Calculated properties

formula	space group	method	electronic heat capacity coefficient γ [mJ/(mol K²)]
Co$_{2}$Pt$_{3}$Ni$_{2}$	R3m, #160	PBEsol+DMFT	132.16